| Crystal | Space group | Case | Functional | Remark | Result |
|---|---|---|---|---|---|
| hexagonal LaTeF | P6_3/mmc | electrons as charge carriers | HSE06+SOC | - | peak thermoelectric power factor per relaxation time at 300 K 2.2 ×10¹⁰ W/(m K² s); peak thermoelectric power factor per relaxation time at 600 K 6.0 ×10¹⁰ W/(m K² s); peak thermoelectric power factor per relaxation time at 900 K 15 ×10¹⁰ W/(m K² s) |
| orthorhombic Na2ZnSi2O6 | Fdd2 | holes in the valence band | r²SCAN+SOC | The holes are so heavy that they may hop rather than move in bands, which the calculation assumes | peak thermoelectric power factor per relaxation time at 300 K 8.7 ×10¹⁰ W/(m K² s); peak thermoelectric power factor per relaxation time at 600 K 9.8 ×10¹⁰ W/(m K² s); peak thermoelectric power factor per relaxation time at 900 K 9.0 ×10¹⁰ W/(m K² s) |
| Cu2ZnSiTe2S2 | C2 | electrons | HSE06+SOC | - | largest ratio of power factor to scattering time at 300 K with a thermopower of at least 100 μV/K in magnitude 5.7 ×10¹⁰ W/(m K² s); largest ratio of power factor to scattering time at 600 K with a thermopower of at least 100 μV/K in magnitude 18 ×10¹⁰ W/(m K² s); largest ratio of power factor to scattering time at 900 K with a thermopower of at least 100 μV/K in magnitude 41 ×10¹⁰ W/(m K² s) |
| β-strontium orthosilicate | - | holes in the valence band | HSE06+SOC | - | peak thermoelectric power factor per relaxation time at 300 K 8.1 ×10¹⁰ W/(m K² s); peak thermoelectric power factor per relaxation time at 600 K 11 ×10¹⁰ W/(m K² s); peak thermoelectric power factor per relaxation time at 900 K 12 ×10¹⁰ W/(m K² s) |
| orthorhombic TlAgS | Pnma | electrons as charge carriers | r²SCAN+SOC | The undoped crystal's own electrons and holes change the coefficient by 10 μV/K or more up to 10¹⁸ per cm³ at 600 K and up to 10¹⁹ at 900 K, and the second set's often at heavier doping and lower temperature too. Those values hang on the gap, and on giving electrons and holes the same relaxation time. r2SCAN usually makes a gap too narrow. HSE06 gives these bands a gap of 0.98 eV | peak thermoelectric power factor per relaxation time at 300 K 8.0 ×10¹⁰ W/(m K² s); peak thermoelectric power factor per relaxation time at 600 K 26 ×10¹⁰ W/(m K² s); peak thermoelectric power factor per relaxation time at 900 K 42 ×10¹⁰ W/(m K² s) |
| BiAsS3 | Pnma | electrons | HSE06+SOC | - | peak thermoelectric power factor per relaxation time at 300 K 9.0 ×10¹⁰ W/(m K² s); peak thermoelectric power factor per relaxation time at 600 K 19 ×10¹⁰ W/(m K² s); peak thermoelectric power factor per relaxation time at 900 K 26 ×10¹⁰ W/(m K² s) |
| tetragonal AgZn2InS4 | I-42m | holes in the valence band | HSE06+SOC | - | largest ratio of power factor to scattering time at 300 K with a thermopower of at least 100 μV/K in magnitude 15 ×10¹⁰ W/(m K² s) |
| trigonal LaSnSbO6 | P312 | holes in the valence band | r²SCAN+SOC | - | peak thermoelectric power factor per relaxation time at 300 K 25 ×10¹⁰ W/(m K² s); peak thermoelectric power factor per relaxation time at 600 K 28 ×10¹⁰ W/(m K² s); peak thermoelectric power factor per relaxation time at 900 K 26 ×10¹⁰ W/(m K² s) |